We ran r2SCAN meta-GGA on Cr [Pm$\bar{3}$n, cubic] (at 300 K) and found that its frequency below which heat is carried (50%) is 172 cm-1 and its frequency below which heat is carried (90%) is 268 cm-1.

We ran r²SCAN+rVV10 on Sr$_{12}$P$_6$O [R$\bar{3}$, rhombohedral] and found that its energy above hull is 121 meV/atom, its cohesive energy is 3.73 eV/atom and its density is 3.44 g/cm³.